First-principles data

compound	space group	functional	result
Co3Ni7	C2/m	PBEsol+DMFT	Sommerfeld constant 218.5 mJ/(mol K²)
monoclinic CsNiPaTe3	P2_1/m	r2SCAN+rVV10	hull distance 47 meV atom⁻¹; cohesive energy 4.27 eV per atom; density of states at the Fermi energy 0.34 per eV per atom; unenhanced Sommerfeld coefficient γ 4.80 mJ/(mol K²); mass per unit volume 6.50 g/cm3; ΔE_f with SOC -0.933 eV per atom
tetragonal Ge2IrRuY	I-4m2	DFT-r2SCAN	hull distance 0.0 meV atom⁻¹; cohesive energy 5.86 eV per atom; density of states at the Fermi energy 0.33 per eV per atom; unenhanced Sommerfeld coefficient γ 3.90 mJ/(mol K²); mass per unit volume 9.97 g/cm3; ΔE_f with SOC -0.795 eV per atom
tetragonal MgMoPt6	P4/mmm	DFT-r2SCAN	hull distance 1 meV atom⁻¹; cohesive energy 5.66 eV per atom; density of states at the Fermi energy 0.52 per eV per atom; unenhanced Sommerfeld coefficient γ 9.92 mJ/(mol K²); mass per unit volume 17.62 g/cm3; ΔE_f with SOC -0.462 eV per atom
tetragonal C4Nb4Ti	I4/m	PBEsol+DMFT	Sommerfeld constant 12.654 mJ/(mol K²)
orthorhombic BaGdO3	Imma	DFT-r2SCAN	hull distance 121 meV atom⁻¹; cohesive energy 5.86 eV per atom; density of states at the Fermi energy 0.29 per eV per atom; unenhanced Sommerfeld coefficient γ 3.35 mJ/(mol K²); mass per unit volume 6.80 g/cm3
monoclinic AlPt4Si3	Pm	DFT-r2SCAN	hull distance 0.0 meV atom⁻¹; cohesive energy 5.85 eV per atom; density of states at the Fermi energy 0.20 per eV per atom; unenhanced Sommerfeld coefficient γ 3.68 mJ/(mol K²); mass per unit volume 12.22 g/cm3; ΔE_f with SOC -0.789 eV per atom
orthorhombic Ag2Au7Ge2	Immm	DFT-r2SCAN	hull distance 95 meV atom⁻¹; cohesive energy 3.35 eV per atom; density of states at the Fermi energy 0.28 per eV per atom; unenhanced Sommerfeld coefficient γ 7.3 mJ/(mol K²); mass per unit volume 14.55 g/cm3; ΔE_f with SOC 0.052 eV per atom
tetragonal Au3Ba2MgSn4	P-4m2	DFT-r2SCAN	hull distance 28 meV atom⁻¹; cohesive energy 3.54 eV per atom; density of states at the Fermi energy 0.35 per eV per atom; unenhanced Sommerfeld coefficient γ 8.3 mJ/(mol K²); mass per unit volume 8.48 g/cm3; ΔE_f with SOC -0.643 eV per atom
Gd4C2Cl3	Pnma	DFT-r2SCAN	hull distance 0.0 meV atom⁻¹; cohesive energy 5.46 eV per atom; density of states at the Fermi energy 0.21 per eV per atom; unenhanced Sommerfeld coefficient γ 4.50 mJ/(mol K²); mass per unit volume 6.45 g/cm3
LaNi3Zn2	P6/mmm	DFT-r2SCAN	hull distance 0.0 meV atom⁻¹; cohesive energy 3.84 eV per atom; density of states at the Fermi energy 0.44 per eV per atom; unenhanced Sommerfeld coefficient γ 6.24 mJ/(mol K²); mass per unit volume 8.09 g/cm3
cubic AuCaInLa	F-43m	DFT-r2SCAN	hull distance 51 meV atom⁻¹; cohesive energy 3.67 eV per atom; density of states at the Fermi energy 0.67 per eV per atom; unenhanced Sommerfeld coefficient γ 6.28 mJ/(mol K²); mass per unit volume 7.40 g/cm3; ΔE_f with SOC -0.709 eV per atom
CGaMo2 MAX phase	-	PBEsol+DMFT	Sommerfeld constant 6.020 mJ/(mol K²)
Sc5RuIn2	Pbam	DFT-r2SCAN	hull distance 53 meV atom⁻¹; cohesive energy 4.38 eV per atom; density of states at the Fermi energy 0.66 per eV per atom; unenhanced Sommerfeld coefficient γ 12.48 mJ/(mol K²); mass per unit volume 5.36 g/cm3
CsEuZnTe3	Cmcm	r2SCAN+rVV10	hull distance 33 meV atom⁻¹; cohesive energy 3.25 eV per atom; density of states at the Fermi energy 0.52 per eV per atom; unenhanced Sommerfeld coefficient γ 7.32 mJ/(mol K²); mass per unit volume 5.51 g/cm3; ΔE_f with SOC -1.196 eV per atom
monoclinic As3Ge2Mg2P	C2	DFT-r2SCAN	average linear thermal expansion coefficient at 300 K 4.728 ×10⁻⁶ K⁻¹; Gruneisen gamma at 300 K 0.566; C_P(T = 300 K) 181.68 J/(mol K); entropy at 298.15 K 241.68 J/(mol K)